Li$_4$SrSi$_2$S$_2$ (P-3m1, No. 164)
functional: r²SCAN
unit cell volume: 170.3 Å³
number of atoms in the cell: 9